Compound & Space group & Case & Functional & Remark & Result \\
\hline
fergusonite yttrium niobate & - & In_Nb center, 1 of 4 replaced & DFT-PBEsol & - & net spin moment of the cell 2 μB; largest spin moment on one atom 0.460 μB \\
TiGaN2 & P4/mmm & - & DFT-PBEsol & - & transverse speed of sound in a polycrystal 4.699 km/s; elastic Debye temperature 731.9 K \\
PrPdSb2 & P4/nmm & - & r2SCAN+rVV10 & - & width of hyperbolic range 0.00 eV; mean interband ε2 from 800 to 2500 nm 38 \\
tetragonal CrMnSi₄ & P4/mmm, tetragonal & - & DFT (r2SCAN) & - & shear modulus 167 GPa; Young's modulus 394 GPa \\
ScAlN2 & R-3m & at 8 GPa & DFT-PBEsol & - & static dielectric constant 28 \\
rhombohedral RbLuSe₂ & R-3m, rhombohedral & - & r2SCAN and r2SCAN+rVV10 & - & static dielectric constant 11 \\
junction between PbGe₀.₂₅Ti₀.₇₅O₃ and BaTiO₃, (001) orientation, at the in-plane lattice constant of BaTiO₃ & - & - & a dielectric-dependent hybrid + SOC & - & hole barrier from the first layer into the second 0.917 eV; theoretical first layer's gap 2.373 eV; theoretical second layer's gap 3.187 eV \\
Ni₂In/Ge(001) Schottky junction & - & - & r2SCAN with HSE06 band edges & this method failed its lab check & electron barrier 0.61 eV; hole barrier 0.04 eV \\